{"compound": "monoclinic NiGe2F6", "space_group": "C2/m", "method": "rev-vdW-DF2", "cell volume V (Z = 2) [Å³]": 273.5}
{"compound": "trigonal Tl6AsPO8", "space_group": "P3", "method": "r²SCAN", "cell volume V (16 atoms) [Å³]": 332.2}
{"compound": "SrCuSbF", "space_group": "P4/nmm", "method": "r²SCAN", "cell volume V [Å³]": 165.2, "number of atoms in the cell": 8}
{"compound": "Cd5SSe4", "space_group": "I-4m2", "method": "SOGGA", "cell volume V [Å³]": 544.7, "number of formula units Z": 2}
{"compound": "KAgI2", "space_group": "P-421m", "method": "r2SCAN+rVV10", "cell volume V [Å³]": 312.9, "number of atoms in the cell": 8}
{"compound": "tetragonal NbTiN", "space_group": "P4/nmm", "method": "AM05", "cell volume V [Å³]": 76.01, "number of formula units Z": 2}
{"compound": "hexagonal GdAuGe", "space_group": "P63/mmc", "method": "GGA-PBEsol", "cell volume V [Å³]": 126.2, "number of atoms in the cell": 6}
{"compound": "monoclinic Nb3VB4", "space_group": "Pc", "method": "GGA-PBEsol", "cell volume V (Z = 2) [Å³]": 171.0}
{"compound": "kawazulite (Bi2SeTe2)", "method": "PBE+D3", "cell volume V (hexagonal axes) [Å³]": 490.8, "number of formula units Z": 3, "volume per atom [Å³]": 32.72}
{"compound": "trigonal Na2PtC2", "space_group": "P-3m1", "method": "GGA-PBE", "cell volume V (5 atoms) [Å³]": 94.00}
{"compound": "monoclinic Mn3CuFe2Ge6", "space_group": "C2/m", "method": "PET-OMat-S (machine-learned potential)", "cell volume V [Å³]": 358.7, "number of atoms in the cell": 24, "volume per atom [Å³]": 14.95}
{"compound": "tetragonal WMoS6", "space_group": "P4mm", "method": "PET-MAD-S 1.6 (machine-learned potential)", "remark": "doubtful: it relaxed to a cell whose proportions differ from the given one's by over 8%", "cell volume V [Å³]": 225.0, "number of formula units Z": 1}
{"compound": "tetragonal aurous iodide", "space_group": "P42/ncm", "method": "LDA", "cell volume V (Z = 4) [Å³]": 236.3}
{"compound": "cubic Ba2IrPdO6", "space_group": "Fm-3m", "method": "GGA-PBEsol", "remark": "not the ground state; doubtful", "cell volume V (Z = 4) [Å³]": 536.7, "volume per atom [Å³]": 13.42}
{"compound": "triclinic C20H16N2O2", "space_group": "P-1", "method": "r2SCAN+rVV10", "cell volume V [Å³]": 370.4, "number of atoms in the cell": 40, "volume per atom [Å³]": 9.260}
{"compound": "α-quartz germanium(IV) oxide", "space_group": "P3221", "method": "GGA-PBE", "cell volume V [Å³]": 129.7, "number of formula units Z": 3}
{"compound": "rhombohedral BaNi4O8", "space_group": "R-3m", "method": "r²SCAN", "cell volume V (hexagonal axes, Z = 3) [Å³]": 529.6}
{"compound": "tetragonal KO4I", "space_group": "I41/a", "method": "MACE-MPA-0 (machine-learned potential)", "cell volume V (24 atoms) [Å³]": 455.3}
{"compound": "tetragonal Ba2Ca2P2O", "space_group": "I4/mmm", "method": "mBEEF", "cell volume V (14 atoms) [Å³]": 366.3, "volume per atom [Å³]": 26.16}
{"compound": "rhombohedral Na2TaNbO6", "space_group": "R3", "method": "SevenNet-0 (machine-learned potential)", "cell volume V (hexagonal axes) [Å³]": 371.7, "number of formula units Z": 3}
{"compound": "rhombohedral Zr4CuZnGa2", "space_group": "R-3m", "method": "SevenNet-0 (machine-learned potential)", "cell volume V (hexagonal axes) [Å³]": 443.7, "number of atoms in the cell": 24}
{"compound": "rhombohedral Bi2Se2Te", "space_group": "R3m", "method": "rVV10", "cell volume V (hexagonal axes, 15 atoms) [Å³]": 478.0}
{"compound": "rhombohedral HgZn4SSe4", "space_group": "R3m", "method": "GGA-PBEsol", "cell volume V (hexagonal axes) [Å³]": 688.4, "number of atoms in the cell": 30, "volume per atom [Å³]": 22.95}
{"compound": "L11 PdAg", "space_group": "R-3m", "method": "LDA", "cell volume V (hexagonal axes) [Å³]": 91.12, "number of atoms in the cell": 6, "volume per atom [Å³]": 15.19}